Simulation summary

crystal & space group & method & result \\
\hline
KTaO2S & P4mm & PBE & cell volume (5 atoms) 94.30 Å³ \\
monoclinic Bi1 La1 O2 & #11 & r²SCAN+rVV10 & cell volume 349.1 Å³; number of formula units Z 4; volume per atom 21.82 Å³ \\